Calculated properties

Compound  Space group  Theory  Cell volume per atom [A^3/atom]
MgAl₂ZrN₄  R-3m, rhombohedral  DFT-r2SCAN  11.2